{"formula": "Cd3HgSe2Te2", "sg": "Pm, No. 6", "case": "neutral V_Te center (next to 3 Cd and 1 Hg), 32-atom cell, from the pure elements", "xc": "DFT-PBEsol", "ΔE_f [eV]": 1.7}
{"formula": "Sn2Ge3Se2Te3", "sg": "R3m", "case": "neutral Ge vacancy (site 3 of 3), 40-atom cell, from the pure elements", "xc": "mBEEF", "remark": "doubtful: it includes the strain energy of another functional's geometry", "ΔE_f [eV]": -0.2}